{"compound": "CdV₂O₆", "space_group": "#162", "method": "GGA-PBEsol", "volume of the unit cell [Å³]": 99.86, "number of formula units Z": 1}
{"compound": "TlAcSe₂", "space_group": "#141", "method": "r²SCAN", "unit cell volume [Å³]": 538.9, "number of formula units Z": 4, "volume per atom [Å³]": 33.68}
{"compound": "CrOCl", "space_group": "#59", "method": "r2SCAN0", "volume of the unit cell (Z = 2) [Å³]": 98.46}
{"compound": "Se", "space_group": "#15", "method": "GGA-PBE", "cell volume [Å³]": 336.2, "number of atoms in the cell": 12}
{"compound": "La₂Ir₃Ge", "space_group": "#166", "method": "GGA-PBE", "unit cell volume (hexagonal axes) [Å³]": 349.4, "number of atoms in the cell": 18}
{"compound": "HfZr₃Ru₄Co₁₆", "space_group": "#215", "method": "r²SCAN", "cell volume V [Å³]": 308.9, "number of formula units Z": 1}
{"compound": "NaCrS₂O₈", "space_group": "#12", "method": "PBE+U", "unit cell volume [Å³]": 308.2, "number of atoms in the cell": 24}
{"compound": "Mg4As2N", "space_group": "Fmmm", "method": "r²SCAN", "volume of the conventional unit cell (28 atoms) [Å³]": 468.8, "volume per atom [Å³]": 16.74}
{"compound": "Rb2CaBr4", "space_group": "C2/m", "method": "HSE", "unit-cell volume (14 atoms) [Å³]": 514.7}
{"compound": "Lu2TeO6", "space_group": "P321", "method": "r²SCAN", "unit cell volume [Å³]": 353.2, "number of atoms in the cell": 27}
{"compound": "Ce15B8N25", "space_group": "R-3c", "method": "r2SCANh", "cell volume V (hexagonal axes, Z = 6) [Å³]": 3666, "volume per atom [Å³]": 12.73}
{"compound": "ZnSiO₃", "space_group": "#221", "method": "MACE-MPA-0 (machine-learned potential)", "conventional cell volume (5 atoms) [Å³]": 44.16}
{"compound": "CaScCu₂Pb₂", "space_group": "#164", "method": "GGA-PBEsol", "cell volume V [Å³]": 128.6, "number of formula units Z": 1}
{"compound": "Na₄CdP₂", "space_group": "#24", "method": "r2SCAN+rVV10", "unit cell volume [Å³]": 592.5, "number of formula units Z": 4}
{"compound": "Hf3N4", "space_group": "I-43d", "method": "MACE-MPA-0+D3(BJ) (machine-learned potential)", "unit cell volume (28 atoms) [Å³]": 412.8}
{"compound": "Hg", "space_group": "#194", "method": "GGA-PBE", "cell volume V [Å³]": 62.58, "number of atoms in the cell": 2, "volume per atom [Å³]": 31.29}